First-principles data

When Si₃₉Te₆₁ glass (at.%) is calculated with r2SCAN+rVV10 (remark: a learned potential made the glass), the specific heat capacity in the harmonic approximation at 500 K is 0.271 J g⁻¹ K⁻¹ and the specific heat capacity in the harmonic approximation at 600 K is 0.274 J g⁻¹ K⁻¹.

When Mg₂Rh₄ZnSi (P4/mmm, No. 123) is calculated with hybrid DFT (HSE06), the average DOS within approximately ±0.2 eV of the Fermi level is 0.251 states/eV per atom.

We ran hybrid DFT (HSE06) on Ba₂Y₂O₅ (P4/mmm, No. 123) and found that its effective mass of electrons is 0.71 m_e.

We ran r2SCAN with HSE06 band edges on Te vacancy in IrSbTe (P213) (remark: further charges may be stable) and found that its emission FWHM at room temperature for electron capture in charge state +1 is 0.19 eV.

We ran DFT (r2SCAN) on Pt6Cu5Ge (Cmmm) and found that its ρλ product along the least favorable axis is 12.0 ×10⁻¹⁶ Ω m².

When P-4m2 AlInP₂(112) [zincblende (110)] on a F-43m SiGe(110) substrate, fit 2 is calculated with r2SCAN+rVV10 (remark: not checked against measurements), the VBO (AlInP₂ relative to SiGe) is -0.89 eV.

We ran HSE06 + SOC on n-type conduction in InAlF₄ (C2/c, No. 15) and found that its peak τ-scaled power factor σS²/τ at room temperature is 19 ×10¹⁰ W/(m K² s), its peak τ-scaled power factor σS²/τ at 600 K is 36 ×10¹⁰ W/(m K² s) and its peak τ-scaled power factor σS²/τ at 900 K is 56 ×10¹⁰ W/(m K² s).

When Fe_In in indium(III) selenide (Cc, No. 9) (Wyckoff site 4a, (x, y, z) = (0.03, 0.26, 0.5), atomic chemical potentials minimizing the defect formation energy) is calculated with r2SCAN+rVV10 with HSE06 band edges, the defect formation energy at mid-gap is 0.46 eV.

When Nb3Au on diamond(001) is calculated with r2SCAN with HSE06 band edges (remark: this method failed its lab check), the n-type Schottky barrier height is 3.79 eV and the p-type Schottky barrier height is 1.50 eV.

We ran DFT (r2SCAN) on LaMgPt₂Zn₂ (P-3m1, No. 164) and found that its ρλ product along the least favorable axis is 26.6 ×10⁻¹⁶ Ω m².

We ran DFT (r2SCAN) on BaFe₄B₄ (P4₂/n, No. 86) and found that its mean Bader atomic volume of barium is 21.0 Å3, its mean Bader atomic volume of iron is 10.8 Å3 and its mean Bader atomic volume of boron is 10.3 Å3.

When PbU₂S₅ (P2₁/c, No. 14) is calculated with DFT (r2SCAN), the electron density-of-states effective mass is 11 m_e, the conduction band effective density of states Nc at room temperature is 8.6e+20 cm⁻³, the energy distance to the next-lowest conduction band with the same spin orientation is 0.00 eV, the absolute energy difference between the majority- and minority-spin conduction band edges is 0.82 eV, the effective mass (holes) is 4.5 m_e and the valence band DOS mass is 6.3 m_e.

We ran DFT (r2SCAN) on CaLaMg (P4/nmm, No. 129) and found that its (Vxx − Vyy)/Vzz at the Ca site is 0.00, its electric field gradient Vzz at La is 2.53 ×10²¹ V/m² and its (Vxx − Vyy)/Vzz at the La site is 0.00.

We ran hybrid DFT (HSE06) on Cd₃HgO₄ (Pm-3m, No. 221) and found that its mean atomic volume is 13.4 Å³/atom.

We ran r2SCAN+rVV10 shifted to the HSE06 gap on Cu₂SnI₄ (C2/m, No. 12) and found that its n(589 nm) for E ⊥ bc is 2.56, its index of refraction along b at a wavelength of 589 nm is 2.70 and its refractive index nc at 589 nm is 2.76.

When CaRhNiSi₂ (I-4m2, No. 119) (-1.2% [110] uniaxial strain) is calculated with SevenNet-l3i5 (machine-learned potential), the softest optical mode frequency at q = 0 (negative if unstable) is 144.0 cm-1.